{"compound": "Ni8RhSe8", "space_group": "Fm-3m, cubic", "method": "DFT (r2SCAN)", "plasma frequency [eV]": 2.72, "Fermi velocity vF (rms) [×10⁵ m/s]": 2.43, "product of electrical resistivity ρ and carrier mean free path λ [×10⁻¹⁶ Ω m²]": 18.3, "spin polarisation of the current [%]": 25}
{"compound": "Na2Sn(BO3)2", "space_group": "R-3, rhombohedral", "method": "r2SCAN shifted to the HSE06 gap", "refractive index n (λ → ∞)": 1.66, "optical dielectric constant": 2.75, "refractive index n (λ = 589 nm)": 1.68, "long-wavelength Δn": 0.060, "birefringence Δn at 589 nm": 0.064, "Abbe number": 58}